DFT results

Q: What does PET-OMat-S (machine-learned potential) give for orthorhombic PtSi (space group Pnma)?
A: The conventional cell volume (Z = 4) is 122.5 Å³ and the volume per atom is 15.31 Å³.

Q: What does MACE-MPA-0 (machine-learned potential) give for tetragonal SrLaSi4 (space group I-4m2)?
A: The conventional cell volume is 264.4 Å³ and the number of formula units Z is 2.

Q: What does PET-OMat-S (machine-learned potential) give for monoclinic Zn5SSe2Te2 (space group Cm)?
A: The conventional cell volume is 502.5 Å³ and the number of formula units Z is 2.

Q: What does DFT-PBEsol give for MgGeN2 (space group R3m)?
A: The conventional cell volume (hexagonal axes) is 143.6 Å³ and the number of atoms in the cell is 12.

Task: estimate the r2SCAN+U result for Na3FePd2O6 (space group P-1).
Answer: conventional cell volume (12 atoms) 133.7 Å³

Task: estimate the DFT-PBEsol result for PbZn5S4Te2 (space group Cm).
Answer: conventional cell volume (Z = 2) 571.7 Å³

Task: estimate the DFT (LDA) result for trigonal GaB2P3 (space group P3m1).
Answer: conventional cell volume 83.06 Å³ and number of formula units Z 1

Q: What does DFT (LDA) give for orthorhombic NbW3CN3 (space group Pmm2)?
A: The conventional cell volume (Z = 1) is 81.33 Å³.

Q: What does DFT (r2SCAN) give for tetragonal HgBeS2 (space group I-42d)?
A: The conventional cell volume (Z = 4) is 307.4 Å³.

Q: What does DFT-PBEsol give for trigonal C3Si5 (space group P3m1)?
A: The conventional cell volume (Z = 1) is 91.51 Å³.

Q: What does r2SCAN+SOC give for tetragonal CdCu8 (space group I4/mmm)?
A: The conventional cell volume is 222.7 Å³ and the number of formula units Z is 2.

Task: estimate the DFT-PBEsol result for full-Heusler TaFe2Al (space group Fm-3m).
Answer: conventional cell volume (16 atoms) 199.7 Å³ and volume per atom 12.48 Å³

Q: What does DFT (LDA) give for AlB2-type zirconium diboride (space group P6/mmm)?
A: The conventional cell volume (Z = 1) is 29.67 Å³.

Task: estimate the DFT-PBEsol result for Hf2Al2C3 (space group C2/m).
Answer: conventional cell volume (14 atoms) 174.7 Å³ and volume per atom 12.48 Å³

Q: What does DFT-PBEsol give for LuPd3 (space group Pm-3m)?
A: The conventional cell volume is 64.29 Å³, the number of formula units Z is 1 and the volume per atom is 16.07 Å³.

Q: What does DFT (LDA) give for GaTeH (space group P-1)?
A: The conventional cell volume (6 atoms) is 136.1 Å³ and the volume per atom is 22.68 Å³.

Task: estimate the DFT-PBEsol result for orthorhombic Ca3ZrTiRuO9 (space group Amm2) (remark: doubtful).
Answer: conventional cell volume 364.1 Å³, number of atoms in the cell 30 and volume per atom 12.14 Å³

Q: What does DFT (r2SCAN) give for rhombohedral Nb2Ni3Co (space group R-3m)?
A: The conventional cell volume (hexagonal axes) is 227.3 Å³ and the number of formula units Z is 3.

Q: What does PBE+D3(BJ) give for hexagonal SnMoS4 (space group P-6m2)?
A: The conventional cell volume (6 atoms) is 116.6 Å³.

Q: What does rev-vdW-DF2 give for hexagonal Ga2SbBN4 (space group P-6m2)?
A: The conventional cell volume is 118.2 Å³ and the number of atoms in the cell is 8.

Task: estimate the DFT-PBEsol result for tetragonal lithium gallium hydride (space group I41/amd).
Answer: conventional cell volume 240.5 Å³ and number of atoms in the cell 24

Q: What does DFT (r2SCAN) give for Ag2CdSiTeS3 (space group Cm)?
A: The conventional cell volume (Z = 2) is 387.2 Å³ and the volume per atom is 24.20 Å³.

Task: estimate the r2SCAN+rVV10 result for monoclinic AsS2 (space group P21).
Answer: conventional cell volume 544.8 Å³ and number of formula units Z 8

Q: What does r2SCAN+U give for rhombohedral Mn2ScTaO6 (space group R3)?
A: The conventional cell volume (hexagonal axes, Z = 3) is 352.5 Å³.

Task: estimate the DFT (r2SCAN) result for rhombohedral CaZrNi2Sb2 (space group R3m).
Answer: conventional cell volume (hexagonal axes, Z = 3) 366.3 Å³

Task: estimate the DFT (r2SCAN) result for rhombohedral AgRuF6 (space group R-3).
Answer: conventional cell volume (hexagonal axes, Z = 3) 307.2 Å³

Q: What does DFT (r2SCAN) give for NbW (space group Imma)?
A: The conventional cell volume is 134.6 Å³, the number of formula units Z is 4 and the volume per atom is 16.82 Å³.

Q: What does DFT (LDA) give for cubic In4SbN3 (space group P-43m)?
A: The conventional cell volume is 149.4 Å³, the number of atoms in the cell is 8 and the volume per atom is 18.67 Å³.

Task: estimate the DFT-PBEsol result for orthorhombic ordered Zr3Sn0.5Ge0.5Si (space group Amm2).
Answer: conventional cell volume (20 atoms) 387.5 Å³ and volume per atom 19.37 Å³

Q: What does DFT (LDA) give for RuAl2 (space group Fddd)?
A: The conventional cell volume (Z = 8) is 321.4 Å³.

Q: What does rVV10 give for monoclinic Ca2MnBr6 (space group C2/m)?
A: The conventional cell volume (Z = 2) is 547.9 Å³.

Q: What does DFT (r2SCAN) give for monoclinic CaLaMgTaO6 (space group Pc)?
A: The conventional cell volume is 246.6 Å³ and the number of atoms in the cell is 20.